First-principles data

Task: estimate the r²SCAN result for Sc5HfPt6 intermetallic in Immm, orthorhombic.
Answer: real part of the dielectric constant at a wavelength of 633 nm -6.3 and ε″(633 nm) 7.5

Task: estimate the r²SCAN+U result for SrMn(SeO3)2 in P21/c, monoclinic.
Answer: calculated E_g 3.89 eV

Q: What does CHGNet 0.3.0 (machine-learned potential) give for TiSe in P-6m2 (on the lattice of TiS) (remark: without LO-TO splitting)?
A: The maximum zone-center phonon frequency (no LO-TO splitting) is 365 cm⁻¹.

Task: estimate the r²SCAN+U result for the cesium beryllium molybdenum fluoride CsBe2MoF8 in R-3, rhombohedral.
Answer: Cs 5p orbital occupancy per atom 5.9, occupied Cs 5p band center relative to the valence band maximum -5.62 eV, Mo 4d orbital occupancy per atom 3.8, occupied Mo 4d band center relative to the valence band maximum -2.22 eV, F 2p orbital occupancy per atom 5.6 and occupied F 2p band center relative to the valence band maximum -4.00 eV

Q: What does r²SCAN+rVV10 give for amorphous BC (atomic ratio B:C = 55:45, 1.719 g/cc) (remark: a learned potential made the glass)?
A: The isotropic pressure is -4.4 GPa.

Q: What does r²SCAN give for YHf5 intermetallic in P-62m, hexagonal?
A: The number of interstitial electrons per formula unit is 0.06.

Task: estimate the r²SCAN result for Hf2TiNi2Pd2As4 in Pm.
Answer: elastic constant C46 3.4 GPa

Task: estimate the r²SCAN result for the (100) face of gold indium gallium antimonide Au3InGaSb in P21/m, monoclinic (7.7 Å thin film) (remark: doubtful).
Answer: work function Φ 4.39 eV

Q: What does HSE06+D3 give for Ti3Br2Cl4 in P1, triclinic?
A: The enthalpy of mixing ΔH_mix from the R3m end members TiCl2 and TiBr2 is 4.507 meV per atom.

Q: What does r²SCAN+rVV10 with HSE06 band edges give for AgAl3As2Te2 in P-4m2, tetragonal?
A: The p-type pinning level above the valence band edge is -0.27 eV and the n-type pinning energy below the conduction band minimum is 1.01 eV.

Task: estimate the DD-RSH-CAM result for a phosphorus monovacancy (V_P) in CuP2Se in Pbca, orthorhombic (Wyckoff position 8c at (0.2, 0.52, 1.0)) (remark: further charges may be stable).
Answer: (−1/−2) defect level above the top of the valence band 1.14 eV and (−1/−2) defect level below the bottom of the conduction band 0.37 eV

Task: estimate the r²SCAN result for Ca3C3S in Cm, monoclinic.
Answer: C 2p orbital occupancy per atom 3.6, S 3p orbital occupancy per atom 5.4 and occupied S 3p band center relative to the valence band maximum -3.77 eV

Q: What does r²SCAN give for the platinum tin oxide PtSnO4 in P2/m, monoclinic?
A: The enthalpy of formation is -1.22 eV per atom.

Task: estimate the r²SCAN+rVV10 result for Ti2CrMn2Fe intermetallic in C2/m, monoclinic (remark: doubtful: it includes the strain energy of another functional's geometry).
Answer: enthalpy of formation -0.13 eV per atom

Q: What does r²SCAN with HSE06 band edges give for Zr3Ru on amorphous HfO2 (remark: a learned potential made the glass; doubtful)?
A: The Schottky barrier to the valence band is 4.42 eV.

Q: What does r²SCAN give for YNpAs2 in P4/mmm?
A: The Y 4d contribution to N(E_F) in states per eV per Y atom is 0.075, the Np 6d contribution to N(E_F) in states per eV per Np atom is 0.13, the Np 5f contribution to N(E_F) in states per eV per Np atom is 0.31, the As 4s contribution to N(E_F) in states per eV per As atom is 0.001 and the As 4p contribution to N(E_F) in states per eV per As atom is 0.076.

Task: estimate the r²SCAN result for In7GeIrO8 in F-43m (at 300 K).
Answer: 50% thermal conductivity accumulation frequency 44 cm⁻¹ and 90% thermal conductivity accumulation frequency 110 cm⁻¹

Q: What does r²SCAN+rVV10 give for Ba5In2Bi5 intermetallic in C2/m, monoclinic?
A: The elastic constant C44 is 15.9 GPa, the elastic constant C55 is 12.6 GPa, the elastic constant C66 is 15.8 GPa, the elastic constant C15 is -2.9 GPa, the elastic constant C25 is 0.8 GPa and the elastic constant C35 is -2.1 GPa.

Q: What does HSE06 give for the zinc oxide ZnO (+3% [1-100]/[11-20] shear strain)?
A: The lowest zone-center optical phonon frequency (negative if imaginary) is 97.36 cm⁻¹.

Q: What does r²SCAN+rVV10 give for C10H10Br2Cl4CuN2 in C2/c, monoclinic?
A: The electron effective mass m_n* (density of states) is 10 mₑ, the electron effective density of states (Nc) at 300 K is 8.2e+20 cm^-3, the ΔE to next CB (same spin) is 0.00 eV, the energy separation to the opposite-spin conduction band minimum is 1.65 eV, the hole eff. mass is 31 mₑ and the m*_DOS,h is 12 mₑ.

Q: What does r²SCAN+U give for the calcium indium plutonium bromide CaInPuBr6 in P-31c, trigonal?
A: The fully spin-polarised energy range at the top of the valence band is 0.02 eV and the spin splitting between the conduction band edges is 1.68 eV.

Q: What does r²SCAN+rVV10 give for FrIrGe in P4/nmm?
A: The minimum Ir–Ge interatomic distance is 2.46 Å and the minimum Fr–Ge interatomic distance is 3.56 Å.

Task: estimate the HSE06 result for La2ScAlO6 in P21/c.
Answer: calculated minimum vertical gap between the valence and conduction bands 5.93 eV

Task: estimate the r²SCAN result for Nb2Rh3In in P4/mmm.
Answer: Nb 4d contribution to N(E_F) in states per eV per Nb atom 1.18, Rh 4d contribution to N(E_F) in states per eV per Rh atom 0.44, In 5s contribution to N(E_F) in states per eV per In atom 0.032 and In 5p contribution to N(E_F) in states per eV per In atom 0.16

Task: estimate the r²SCAN with HSE06 band edges result for N on S's site in Ag2GaAlS4 in I-4 (in the growth that favours it most).
Answer: energy of formation for net charge +2 with the electron chemical potential at the VBM 3.13 eV, energy of formation for net charge +1 with the electron chemical potential at the VBM 3.51 eV, energy of formation for net charge 0 with the electron chemical potential at the VBM 2.87 eV and energy of formation for net charge -1 with the electron chemical potential at the VBM 3.72 eV

Q: What does r²SCAN+rVV10 give for the potassium copper plutonium bromide KCuPuBr5 in C2/c, monoclinic?
A: The N_V (300 K) is 2.9e+20 cm^-3, the energy separation to the next valence band of the same spin is 0.00 eV and the energy separation between the spin-up and spin-down valence-band maxima is 0.15 eV.

Q: What does r²SCAN give for the strontium platinum silicide Sr2PtSi2 in C2/m, monoclinic?
A: The bare intraband plasma frequency ħω_p is 3.45 eV, the minimum Drude plasma frequency over polarization directions is 1.81 eV, the lowest plasmon frequency is 13.22 eV, the absorptance averaged over the solar spectrum in the opaque limit is 52 %, the VLT (10 nm film) is 39 % and the width of the hyperbolic region is 0.00 eV.

Q: What does r²SCAN give for the palladium zinc silicide Pd2ZnSi in Cmcm, orthorhombic?
A: The V_zz at the Pd nucleus is -1.93 ×10²¹ V/m², the Pd-site field-gradient asymmetry parameter is 0.15, the magnitude of C_Q(Pd) is 30.8 MHz, the Pd NQR frequency ν_NQR (highest line) is 9.19 MHz, the V_zz at the Zn nucleus is 1.85 ×10²¹ V/m² and the Zn-site field-gradient asymmetry parameter is 0.94.

Q: What does r²SCAN+rVV10 shifted to the HSE06 gap give for CsGeICl2 in Cm, monoclinic?
A: The calculated onset–gap separation (E_onset − E_gap) is 0.01 eV, the direct-transition absorption onset at α = 10 × 10⁴ cm⁻¹ is 1.96 eV and the photovoltaic efficiency limit of a 0.5 μm film from direct optical transitions is 32.5 %.

Task: estimate the LDA result for L12 ScIr3 in Pm-3m.
Answer: lowest zone-center optical phonon frequency (negative if imaginary) 134.1 cm⁻¹

Task: estimate the r²SCAN result for the niobium molybdenum antimonide Nb5MoSb2 in P-4m2, tetragonal.
Answer: elastic constant C11 347 GPa, elastic constant C12 111 GPa, elastic constant C13 107 GPa, elastic constant C33 371 GPa, elastic constant C44 84.2 GPa and elastic constant C66 83.0 GPa

Task: estimate the r²SCAN result for MgSbTe2Br in C2/m.
Answer: calculated E_g 1.54 eV